Computed values

Crystal, Symmetry, System, Method, Remark, Result
AlGa2Ge, P4/mmm, -, r²SCAN, -, lowest zone-centre optic mode frequency (negative when imaginary) -61.16 cm^-1
Pb4SnSe5, C2/m, -, PET-MAD-S 1.6 (machine-learned potential), -, lowest zone-centre optic mode frequency (negative when imaginary) 29.02 cm^-1
BrTeTl3, C2/m, +3% (100) biaxial strain, r²SCAN, -, lowest zone-centre optic mode frequency (negative when imaginary) 16.04 cm^-1
Br6NaRh, R-3, -, WC, -, lowest zone-centre optic mode frequency (negative when imaginary) 59.70 cm^-1
GdNSn, P4/nmm, at 1 gigapascals, HSE, -, lowest zone-centre optic mode frequency (negative when imaginary) 23.45 cm^-1
Ca2O5Sc2, P4/mmm, -, MACE-MPA-0+D3(BJ) (machine-learned potential), -, lowest zone-centre optic mode frequency (negative when imaginary) -131.3 cm^-1
CoCuNiSn2, P3m1, -2% (11-20) biaxial strain, r²SCAN, -, lowest zone-centre optic mode frequency (negative when imaginary) 104.5 cm^-1
Pt2Te, P63/mmc, +3% uniaxial strain along [1-100], r²SCAN, -, lowest zone-centre optic mode frequency (negative when imaginary) 47.98 cm^-1
Ti3ZnC2, P63/mmc, -, HSE, -, lowest zone-centre optic mode frequency (negative when imaginary) 55.45 cm^-1
Ca2SSe, R-3m, +1.5% (0001) biaxial strain, GGA-PBEsol, -, lowest zone-centre optic mode frequency (negative when imaginary) 146.8 cm^-1; average electronic part of the relative permittivity 5.500; average κ_L at room temperature 8.211 W m-1 K-1; in-plane (⊥ c) lattice thermal conductivity at room temperature 8.209 W m-1 K-1; lattice contribution to the c-axis thermal conductivity at room temperature 8.215 W m-1 K-1; mean κ_lat of the monoisotopic crystal at room temperature 8.633 W m-1 K-1
VZn3, Fm-3m, -, HISS, -, lowest zone-centre optic mode frequency (negative when imaginary) 155.0 cm^-1
AcClS, F-43m, -0.5% (111) biaxial strain, BEEF-vdW, -, lowest zone-centre optic mode frequency (negative when imaginary) 142.8 cm^-1
AgAl3, Pmmm, cell parameters taken from NiAl3, EAM (force field), doubtful: it relaxed to a cell whose proportions differ from the given one's by over 8%, lowest zone-centre optic mode frequency (negative when imaginary) 115.3 cm^-1
BiO6SbSr, P312, uniaxial strain ε = +1.5% along [11-20], r²SCAN, -, lowest zone-centre optic mode frequency (negative when imaginary) 109.6 cm^-1; average electronic part of the relative permittivity 3.691; static refractive index n(0) averaged over directions 1.921
CuF6LiSr, P312, -, r²SCAN, -, lowest zone-centre optic mode frequency (negative when imaginary) 86.14 cm^-1
Ca2LiNS, P4/mmm, -, PET-OMat-S (machine-learned potential), -, lowest zone-centre optic mode frequency (negative when imaginary) 86.33 cm^-1
Mn2HgSeTe2, Cm, -, r²SCAN, not the ground state, lowest zone-centre optic mode frequency (negative when imaginary) 30.19 cm^-1
Bi4SSeTe4, P2/m, -, rVV10, -, lowest zone-centre optic mode frequency (negative when imaginary) 35.14 cm^-1
Ca2AuAs, Fm-3m, -, PET-OMat-S (machine-learned potential), -, lowest zone-centre optic mode frequency (negative when imaginary) 66.12 cm^-1
C49 HfSi2, Cmcm, -, GGA-PBEsol, -, lowest zone-centre optic mode frequency (negative when imaginary) 115.4 cm^-1
CaGa3La2, P4/mmm, -, LDA, -, lowest zone-centre optic mode frequency (negative when imaginary) 56.83 cm^-1
Cd2HgMgS4, Pmm2, -, HSE, -, lowest zone-centre optic mode frequency (negative when imaginary) 35.54 cm^-1
CeOsSi3, I4mm, -, MACE-MPA-0 (machine-learned potential), -, lowest zone-centre optic mode frequency (negative when imaginary) 96.12 cm^-1
Sr2SI2, R-3m, -, PET-OMAD-S+D3(BJ) (machine-learned potential), -, lowest zone-centre optic mode frequency (negative when imaginary) 49.65 cm^-1
PtPdSi4, P4/mmm, -, PET-OMAD-S (machine-learned potential), -, lowest zone-centre optic mode frequency (negative when imaginary) 101.2 cm^-1
L10 NiPd, -, -, r²SCAN, -, lowest zone-centre optic mode frequency (negative when imaginary) 178.9 cm^-1
O6RuSrTe, P312, uniaxial strain ε = -2.4% along [0001], GGA-PBEsol, -, lowest zone-centre optic mode frequency (negative when imaginary) 133.6 cm^-1
gamma-GeMg2O4, -, "+3% uniaxial deformation along [001], cell otherwise fixed", vdW-DF2, -, lowest zone-centre optic mode frequency (negative when imaginary) 184.7 cm^-1
S2SeSn4Te, R3m, -, MACE-MPA-0 (machine-learned potential), -, lowest zone-centre optic mode frequency (negative when imaginary) -36.81 cm^-1
BaO8RuV2, P-3m1, -, GGA-PBEsol, -, lowest zone-centre optic mode frequency (negative when imaginary) 36.23 cm^-1
MgSe, P4_2/mnm, -, GGA-PBEsol, -, lowest zone-centre optic mode frequency (negative when imaginary) 23.91 cm^-1
B20 GeRu, -, -, r²SCAN, -, lowest zone-centre optic mode frequency (negative when imaginary) 120.5 cm^-1